Calculated properties

- ZnAuTiMg [#216], on the lattice of MgZrAuZn: PBEsol+DMFT theoretical energy band gap 0.00 eV